Computed values

LAK gives delafossite CuInO2 [R-3m] a unit cell volume (hexagonal axes, 12 atoms) of 170.3 Å³.
GGA-PBEsol predicts that calcite-type CMnO3 (remark: not the ground state) has a unit cell volume (hexagonal axes) of 302.7 Å³, a number of atoms in the cell of 30 and a volume per atom of 10.09 Å³.